We ran DFT (r2SCAN) on NiCr₃Sb₄ (P3̄m1) and found that its mean atomic volume is 20 A^3/atom. We ran r²SCAN+rVV10 on TiCe₃Tl₃S₈ (R3̄m) and found that its Drude plasma energy ħΩ_p is 0.41 eV, its root mean square (RMS) electron velocity on the Fermi surface is 0.72 ×10⁵ m/s, its ρλ is 330 ×10⁻¹⁶ Ω m², its smallest principal plasma frequency is 0.29 eV, its maximum Drude plasma frequency is 0.46 eV and its resistivity–mean free path product along the best axis is 265 ×10⁻¹⁶ Ω m². We ran DFT (r2SCAN) on Ir₅MoMg₂B₂ (P4/mbm) and found that its density of states at the Fermi level is 0.22 per eV per atom. When the (210) face of NiNbGe (Pnma) (outermost layer Ge, subsurface Nb) is calculated with DFT (r2SCAN), the work function φ is 4.6 eV. When PdIrZr₃ (Cmcm) is calculated with DFT (r2SCAN), the density of states at the Fermi level is 0.89 per eV per atom. We ran DFT (LDA) on a free-standing 2D crystal of Ge₂Bi₂Se₅ (P3̄m1) (1 monolayer) and found that its energy of cleavage is 0.4 J m⁻². We ran DFT (r2SCAN) on ZrCoNiIn (F-43m) and found that its fractional change in magnetic moment per fractional change in volume is 0.80 and its K is 145 GPa. When SnCoHo (Pnma) is calculated with DFT (r2SCAN) (remark: 4f moments left out), the magnetic moment is 0.0 μB/atom. When rhombohedral graphite (C) is calculated with optB88-vdW (remark: without LO-TO splitting), the highest Γ-point phonon frequency is 1554 cm-1. Experiment gives C (diamond, Fd-3m) a highest zone-centre phonon of 1332 cm⁻¹ (single crystal, T2g, Raman). We ran hybrid DFT (HSE06) on BeP2 (P41212) and found that its electronic contribution to the dielectric constant is 7.98, its refractive index is 2.83, its refractive index anisotropy (Δn) is 0.111, its normal-incidence reflectivity from ε_∞ is 0.228 and its clamped-ion polarisability is 8.22 Å³ per formula unit. We ran r²SCAN+U+rVV10 on CoRbCsCl₄ (P2₁/m) and found that its distance to the convex hull is 8 meV atom⁻¹ and its mass density is 3.25 g/cm3. When NbTaP₂ (Imm2) is calculated with DFT (r2SCAN), the electric field gradient (EFG) V_zz at tantalum nuclei is -3.02 ×10²¹ V/m², the η_Q(Ta) is 0.23, the absolute value of the nuclear quadrupole coupling constant of tantalum is 231 MHz, the highest pure quadrupole resonance frequency of tantalum is 49.3 MHz, the electric field gradient (EFG) V_zz at niobium nuclei is -1.92 ×10²¹ V/m² and the η_Q(Nb) is 0.28. When the (Mo_Zn + Zn_Mo) defect complex in Mo₂ZnO₄ (Fd3̄m) (charge: 0) is calculated with r²SCAN+U, the energy cost of swapping two nearby atoms is 2.24 eV. We ran DFT (r2SCAN) on GaV₂C MAX phase and found that its compression modulus is 189 GPa. When BiZr₃ (P2₁/m) is calculated with DFT (r2SCAN), the Fermi-level DOS including spin-orbit effects is 0.83 per eV per atom. When AlGa₇Sb₈ (F4̄3m) is calculated with r²SCAN+SOC (remark: The undoped crystal's own electrons and holes change the coefficient by 10 μV/K or more up to 10¹⁸ per cm³ at 600 K and up to 10¹⁹ at 900 K, and the second set's often at heavier doping and lower temperature too. Those values, of which some even have their sign reversed, hang on the gap, and on giving electrons and holes the same relaxation time. r2SCAN usually makes a gap too narrow. HSE06 gives these bands a gap of 0.76 eV), the σ/τ at zero doping and T = 300 K is 0.00062 ×10¹⁸ per Ω m s, the σ/τ at zero doping and T = 600 K is 0.061 ×10¹⁸ per Ω m s and the σ/τ at zero doping and T = 900 K is 0.46 ×10¹⁸ per Ω m s. When holes in the valence band of PdLi₂ (P6/mmm) is calculated with HSE06+SOC, the Seebeck coefficient S at T = 300 K and doping concentration 1e+18 cm⁻³ is -3 μV K⁻¹, the Seebeck coefficient S at T = 300 K and doping concentration 1e+19 cm⁻³ is -3 μV K⁻¹, the Seebeck coefficient S at T = 300 K and doping concentration 1e+20 cm⁻³ is -3 μV K⁻¹ and the Seebeck coefficient S at T = 300 K and doping concentration 1e+21 cm⁻³ is -3 μV K⁻¹. We ran GW (G0W0@r²SCAN) on ErNaSe₂ (R3̄m) (remark: 4f levels left out) and found that its computed minimum direct band gap is 4.58 eV, its Z_VBM is 0.79 and its quasiparticle weight at the conduction band minimum is 0.80. We ran DFT (r2SCAN) on Al₃Ni (Pnma) and found that its ρλ product along the least favorable axis is 18.4 ×10⁻¹⁶ Ω m². When AlCuNiNb (F4̄3m) is calculated with DFT (r2SCAN), the mean atomic volume is 14 A^3/atom. When CuPtMg₄ (I422) is calculated with DFT (r2SCAN), the Fermi-level DOS including spin-orbit effects is 0.37 per eV per atom and the E_coh with spin-orbit coupling is 3.07 eV per atom. We ran DFT (r2SCAN) on PtNbTa₆ (Amm2) and found that its spectral width of the hyperbolic regime is 0.00 eV and its mean interband ε″ (800–2500 nm) is 69. When C₁₄H₁₀CdN₁₂S₂ (P2₁/c) is calculated with r²SCAN+SOC, the magnitude of the valence-band spin splitting is 0.00 meV, the k-linear spin-splitting coefficient of the valence band is 0.00 eV Å, the conduction-band spin splitting Δ_c is 0.00 meV and the linear spin-splitting coefficient of the conduction band is 0.00 eV Å. We ran r²SCAN+rVV10 on C₁₈H₂₄K₂O₈S₂ (P1̄) and found that its compression modulus is 17 GPa. When the (331) face of Al₃InSb₄ (P4̄3m) is calculated with r²SCAN+rVV10 (remark: may be polar), the surface energy γ is 0.8 J m⁻². When Tb₅CsS₈ (C2/m) is calculated with r²SCAN+rVV10 shifted to the HSE06 gap, the principal refractive index at 589 nm (axis inclined 17° to c) is 2.35, the refractive index at 589 nm for light polarized at 30° to a is 2.42 and the refractive index n_b at 589 nm is 2.47. When CdGe₃O₇ (C2) is calculated with hybrid DFT (HSE06), the magnetic moment is 0.0 μB/atom. When AmFrI₃ (Cmcm) is calculated with r²SCAN+rVV10, the hole effective mass along [100] is 2.6 m0, the hole effective mass along the c axis is 5.2 m0 and the b-axis hole effective mass is 25 m0. When GeBi₄Te₇ (P3̄m1) (biaxially strained by -3% in the (0001) plane) is calculated with hybrid DFT (HSE06), the computed minimum vertical band gap is 1.172 eV. When unstrained GeBi4Te7 (P-3m1) is measured, the band gap is 0.21 eV (electrical resistivity). When Ta3Mo2WB6 (C2) is calculated with PBEsol+DMFT, the largest paramagnetic-state d-shell local moment at long times is 0.047 Bohr magnetons, the maximum equal-time d-shell moment is 1.706 Bohr magnetons and the effective mass enhancement is 1.031. When Ca3Te2S (P-3m1) is calculated with r²SCAN+rVV10, the ω_max is 287 cm-1, the highest zone-center longitudinal optical phonon frequency is 287 cm-1, the average phonon frequency ⟨ω⟩ is 148 cm-1, the Debye temperature from the mean phonon frequency is 285 K, the maximum phonon gap width Δω_max is 0 cm-1 and the ZPE is 27.6 meV atom⁻¹. We ran DFT (r2SCAN) on the (111) face of Ir₂LaB₂ (Fddd) (outermost layer La, subsurface B) and found that its direction-averaged surface stress (tensile positive) is 1.6 N/m.